Q: What does HSE06 hybrid DFT give for the Pt-Rh-Cu-Al compound PtRhCuAl (P4$_{2}$/mmc, No. 131)?
A: The density of states within about 0.2 eV of the Fermi level is 0.262 states/eV per atom.

Task: estimate the r2SCAN+D3(BJ) result for aluminum gallium nitride (AlGaN$_{2}$) (Cmmm, No. 65).
Answer: energy of mixing from GaN and AlN in the P42/mnm structure 7.131 meV/atom

Q: What does r2SCAN + SOC give for beryllium arsenide (BeAs$_{2}$) (C2/c, No. 15) (remark: The undoped crystal's own electrons and holes change the coefficient by 10 μV/K or more up to 10¹⁸ per cm³ at 600 K and up to 10¹⁹ at 900 K, and the second set's often at heavier doping and lower temperature too. Those values hang on the gap, and on giving electrons and holes the same relaxation time. r2SCAN usually makes a gap too narrow. HSE06 gives these bands a gap of 0.92 eV)?
A: The undoped carriers of each sign (300 K) is 2.7e+14 per cm³, the undoped carriers of each sign (600 K) is 2.1e+17 per cm³ and the undoped carriers of each sign (900 K) is 2.8e+18 per cm³.

Task: estimate the r2SCAN meta-GGA result for lanthanum magnesium zinc silicide (La$_{2}$MgZn$_{4}$Si$_{3}$) (P$\bar{4}$m2, No. 115).
Answer: nearest neighbours (Zn–Si) 2.43 Å, nearest neighbours (Mg–Zn) 2.60 Å and nearest neighbours (La–Si) 3.22 Å